DFT results

When intermetallic MgPd2Ag in #216 is calculated with EAM (force field), the cell volume (16 atoms) is 271.3 Å³ and the volume per atom is 16.96 Å³.

We ran r²SCAN+rVV10 on N2SeZr2 in #194 and found that its cell volume (10 atoms) is 152.0 Å³.

When Na2AgSb in Cmcm is calculated with PET-MAD-S 1.6 (machine-learned potential), the cell volume (Z = 4) is 418.3 Å³ and the volume per atom is 26.14 Å³.

When CdPbHg2Zn2S6 in P1 is calculated with PBEsol, the cell volume (Z = 1) is 251.6 Å³.

We ran r²SCAN+rVV10 on TiMo2NiB3 in Cmcm and found that its cell volume (28 atoms) is 284.2 Å³ and its volume per atom is 10.15 Å³.

We ran rVV10 on RhGe in Pnma and found that its cell volume is 128.2 Å³, its number of atoms in the cell is 8 and its volume per atom is 16.02 Å³.

We ran PBE on the potassium zirconium selenide K2ZrSe3 in #36 and found that its cell volume (Z = 4) is 807.8 Å³.

We ran PBE on the lithium arsenide Li5As in #155 and found that its cell volume (hexagonal axes) is 294.5 Å³, its number of atoms in the cell is 18 and its volume per atom is 16.36 Å³.

When TaOF3 in Cmcm is calculated with r²SCAN+rVV10, the cell volume is 255.6 Å³ and the number of formula units Z is 4.

We ran r²SCAN on the strontium manganese fluoride SrMnF6 in #166 and found that its cell volume (hexagonal axes, Z = 3) is 296.6 Å³.

We ran r²SCAN+rVV10 on monoclinic InSe in C2/m and found that its cell volume (Z = 4) is 214.2 Å³ and its volume per atom is 26.77 Å³.

When MgPb3S4 in C2/m is calculated with r²SCAN+rVV10+SOC, the cell volume (16 atoms) is 385.1 Å³.

We ran PBE0 on MgZn2SSe2 in P3m1 and found that its cell volume is 111.1 Å³ and its number of atoms in the cell is 6.

We ran r²SCAN on B6CdHfMg6O18 in #148 and found that its cell volume (hexagonal axes, 96 atoms) is 1067 Å³.

When Ti6Al2C in Fm-3m is calculated with SevenNet-0 (machine-learned potential), the cell volume (Z = 4) is 559.0 Å³ and the volume per atom is 15.53 Å³.

When calcite-type CO3Zn is calculated with PBE, the cell volume (hexagonal axes) is 294.4 Å³, the number of formula units Z is 6 and the volume per atom is 9.813 Å³.

We ran SevenNet-l3i5 (machine-learned potential) on Ag2Br2ClCs in #40 and found that its cell volume (24 atoms) is 864.1 Å³.

We ran HSE06 on Bi14WO24 in P1 and found that its cell volume (39 atoms) is 683.3 Å³.

When the magnesium rhodium phosphide MgRh6P4 in #187 is calculated with MACE-MPA-0 (machine-learned potential), the cell volume is 155.2 Å³, the number of formula units Z is 1 and the volume per atom is 14.11 Å³.

We ran r²SCAN+U+rVV10 on Co11O15Te2 in #2 and found that its cell volume (Z = 2) is 637.8 Å³ and its volume per atom is 11.39 Å³.

We ran r²SCAN on BrCl6Cs2Cu in #139 and found that its cell volume (20 atoms) is 613.0 Å³ and its volume per atom is 30.65 Å³.

We ran PBEsol on LiMg2Co3O8 in R3m and found that its cell volume (hexagonal axes) is 398.7 Å³ and its number of formula units Z is 3.

When the copper magnesium oxide CuMg2O3 in #71 is calculated with r²SCAN+U+rVV10, the cell volume (12 atoms) is 111.2 Å³.

We ran vdW-DF2 on LiBH4 in Pnma and found that its cell volume is 209.8 Å³ and its number of atoms in the cell is 24.

When intermetallic Y12Co5Ag in #71 is calculated with r²SCAN, the cell volume is 886.0 Å³, the number of atoms in the cell is 36 and the volume per atom is 24.61 Å³.

We ran r²SCAN+U on the nickel oxide Ni5O8 in #212 and found that its cell volume (Z = 4) is 505.4 Å³ and its volume per atom is 9.720 Å³.

We ran r²SCAN+rVV10 on CuPSeSn in #160 and found that its cell volume (hexagonal axes) is 272.4 Å³, its number of atoms in the cell is 12 and its volume per atom is 22.70 Å³.

When Bi2CF2 in #164 is calculated with vdW-DF-cx, the cell volume (5 atoms) is 83.72 Å³.

We ran PBEsol on the rubidium potassium copper arsenide RbKCuAs in #11 and found that its cell volume is 228.4 Å³ and its number of formula units Z is 2.

We ran r²SCAN+rVV10 on B1 SbY and found that its cell volume (Z = 4) is 236.5 Å³.

We ran r²SCAN on SrS2 in I4/mcm and found that its cell volume is 288.4 Å³ and its number of atoms in the cell is 12.

When the iron rhodium boride Fe2RhB2 in #65 is calculated with r²SCAN, the cell volume (10 atoms) is 95.50 Å³.